{"formula": "alpha-Ga2O3", "sg": "R-3c", "case": "Ga vacancy", "xc": "r2SCAN with HSE06 band edges", "emission bandwidth at 300 K for electron capture by a center of charge -2 [eV]": 0.70}